Calculated properties

TiMnFeCo in F-43m, No. 216 / TM (remark: doubtful) / total magnetic moment per formula unit: 4.19 μB